DFT results

Crystal  Space group  Case  Functional  Remark  Result
CsCuGeF₆  C2, No. 5  -  r²SCAN shifted to the HSE06 gap  -  long-wavelength refractive index 1.44; ion-clamped dielectric constant 2.07; index of refraction at 589 nm 1.45; long-wavelength refractive-index anisotropy 0.015; birefringence at 589 nm 0.019; reciprocal dispersive power 55
Cs3CuTeS9  Cmce  -  r²SCAN+rVV10 shifted to the HSE06 gap  -  RI at 589 nm (along a) 2.56; RI at 589 nm (along b) 2.32; refractive index at 589 nm for light polarized along c 2.18
BaCuAgSb₂ (barium copper silver antimonide)  P4/nmm, No. 129  -  r²SCAN+rVV10  -  electronic DOS at the Fermi energy 0.35 per eV per atom
MgPd15Sb4  P4/mmm  -  r2SCAN  -  formation energy per atom -0.40 eV/atom
TbTm₃(PO₄)₄  Cm, No. 8  -  r2SCAN  -  energy separation between the two highest valence bands 0.02 eV
CuCrHfSe₄ (copper chromium hafnium selenide)  Imma, No. 74  -  r2SCAN  -  Wulff shape elongation 1.04; flatness of the Wulff polyhedron 1.19; area fraction of the dominant facet family in the Wulff shape 45 %; weighted surface energy of the Wulff shape 0.58 J m-2; E_form (5 nm NP) -0.911 eV/atom; sphericity (Wulff construction) 0.89
Ba₃SrTa₂O₉ (barium strontium tantalum oxide)  P3̄m1, No. 164  Ni substitutional on Ta, 1 in 4  r²SCAN+rVV10  -  energy of substitution 10.20 eV
Ba₂ScPd₄Sb₃ (barium scandium palladium antimonide)  P4̄m2, No. 115  -  r2SCAN  -  number of 5p electrons per barium atom in filled states 6.0; Ba 5p-band center vs. EF (occupied states) -13.51 eV; number of 3d electrons per scandium atom in filled states 1.7; Sc 3d-band center vs. EF (occupied states) -2.26 eV; number of 4d electrons per palladium atom in filled states 9.4; Pd 4d-band center vs. EF (occupied states) -3.28 eV
Sc2Ti2C3  C2/m  -  r2SCAN  -  imaginary part of the dielectric constant due to interband transitions at 0.5 eV 34; imaginary part of the dielectric constant due to interband transitions at 0.75 eV 24; imaginary part of the dielectric constant due to interband transitions at 1 eV 20; imaginary part of the dielectric constant due to interband transitions at 1.25 eV 17; imaginary part of the dielectric constant due to interband transitions at 1.5 eV 15; imaginary part of the dielectric constant due to interband transitions at 2 eV 12
Ta3W3Mo2  Immm  -  r2SCAN  -  number of 5d electrons per tantalum atom in filled states 4.0; Ta 5d-band center vs. EF (occupied states) -2.27 eV; number of 5d electrons per tungsten atom in filled states 5.0; W 5d-band center vs. EF (occupied states) -2.21 eV; number of 4d electrons per molybdenum atom in filled states 5.2; Mo 4d-band center vs. EF (occupied states) -2.43 eV
C (100) [Fd3̄m] on MgSe (100) [Fm3̄m]  -  -  r²SCAN+rVV10  -  shortest interatomic distance across the interface 1.97 Å
Ni3Sn4  C2/m  dilute Mn solute  r2SCAN  it replaces Ni  dissolution energy at saturation 0.27 eV; relaxation volume ΔV_rel 7.7 Å³ per solute atom; magnetic moment of the solute atom 3.5 μ_B
Sn₄(C₂O₄)(PO₄)₂  P2₁/c, No. 14  XPS P 2p signal, reference: CoP, in space group 62  r2SCAN  -  binding energy below the valence band edge 131.93 eV; core-level shift 2.43 eV; ΔBE (initial-state contribution) 0.00 eV; final-state relaxation component of ΔBE 2.43 eV
C₃H₄KN₇O(001) surface  P2₁, No. 4  top layer H, then HNO  r²SCAN+rVV10  -  shift of the outer H atoms toward the vacuum, relative to the slab midplane -0.02 Å
intermetallic CoNi₂Zn  Cmmm, No. 65  -  r2SCAN  -  average net Bader charge per Co atom 0.15 e; average net Bader charge per Ni atom -0.20 e; average net Bader charge per Zn atom 0.25 e
intermetallic LiZrIrPb  F4̄3m, No. 216  -  MS2  -  average volume per atom 17.2 Å^3/atom
Li₃Mg₂IrO₆ (lithium magnesium iridium oxide)  C2/m, No. 12  -  r2SCAN  -  cohesive energy including spin-orbit coupling 4.73 eV/atom
intermetallic MgCeSn  I4/mmm, No. 139  +1% biaxial strain in the (100) plane  PET-OMat-S (machine-learned potential)  -  average volume per atom 28.1 Å^3/atom
In2GaAlSb4  Amm2  -  LDA  doubtful: it includes the strain energy of another functional's geometry  formation energy per atom -0.10 eV/atom
W2TeSeS2  P3m1  -  r²SCAN+rVV10  -  E_hull 68 meV atom⁻¹; cohesive energy per atom 5.26 eV/atom; calculated density 8.65 g cm⁻³; heat of formation with spin-orbit effects included -0.547 eV/atom
TiSe (titanium selenide)  Pnma, No. 62  -  PBEsol+DMFT  -  maximum long-time d-shell magnetic moment in the paramagnetic phase 0.238 μ_B; maximum equal-time d-shell moment 1.636 μ_B; quasiparticle mass enhancement factor m*/mb 1.352
YZr₃N (yttrium zirconium nitride)  Pm3̄m, No. 221  (221) facet  r2SCAN  -  E_vac − EF 3.34 eV
Cu2SbF8  C2/m  -  r2SCAN  -  average volume per atom 13.1 Å^3/atom
Ni₂GaS₃ (nickel gallium sulfide)  Cc, No. 9  -  rVV10  -  density of states N(E) averaged over approximately EF ± 0.4 eV 0.803 states/eV per atom
CsScMo₂O₈ (cesium scandium molybdenum oxide)  P3̄m1, No. 164  -  HSE06  -  theoretical band-gap energy 5.21 eV
Sr₃FeTc₂O₉ (strontium iron technetium oxide)  P3̄m1, No. 164  -  r²SCAN+U  -  number of 3d electrons per iron atom in filled states 5.7; Fe 3d-band center vs. EF (occupied states) -6.68 eV; number of 4d electrons per technetium atom in filled states 4.7; Tc 4d-band center vs. EF (occupied states) -4.39 eV; number of 2p electrons per oxygen atom in filled states 5.1; O 2p-band center vs. EF (occupied states) -4.10 eV
Er2HfS5  Pnma  -  r2SCAN  -  electron Fröhlich coupling constant 1.17; electron polaron binding energy Ep 42 meV; polaron-renormalized electron effective mass 0.87 m_0; hole polaron coupling constant (Froehlich alpha) 1.06; hole polaron stabilization energy 38 meV; h⁺ polaron eff. mass 0.69 m_0
ordered In₀.₄Ga₀.₂Al₀.₄Sb  I4̄m2, No. 119  -  PET-OMAD-S (machine-learned potential)  -  Voigt–Reuss–Hill shear modulus 23.58 GPa; Young's modulus E in the Hill approximation 60.47 GPa; elastic stiffness coefficient c11 82.32 GPa; elastic stiffness coefficient c12 20.49 GPa; elastic stiffness coefficient c13 36.28 GPa; elastic stiffness coefficient c33 65.90 GPa
Sr₂CuSi₃ (strontium copper silicide)  Fmmm, No. 69  -  r2SCAN  -  electric field gradient Vzz at Cu 6.16 ×10²¹ V/m²; asymmetry parameter η of the Cu EFG tensor 0.02; Cu quadrupolar coupling constant CQ (absolute value) 32.8 MHz; highest-frequency Cu NQR line 16.4 MHz
BaNiO₃ (barium nickel oxide)  P6₃mc, No. 186  -3% uniaxial strain along [11-20]  HSE06+BSE  -  energy of the lowest optically active exciton 2.691 eV
InSb₃S₆  Cmc2₁, No. 36  -  r²SCAN with spin–orbit coupling  -  r2SCAN+SOC band gap 1.54 eV
intermetallic La₃Mg₂Ag₃In  Amm2, No. 38  -  r2SCAN  -  superconducting gap parameter Δ 0.29 meV; relative spread of the superconducting gap 30 %; London penetration length 84 nm; superconducting coherence length 140 nm; phonon-enhanced Sommerfeld coefficient 33 mJ/(K² mol of formula units); Fermi-level density of states g(EF) summed over spin 0.95 per eV per atom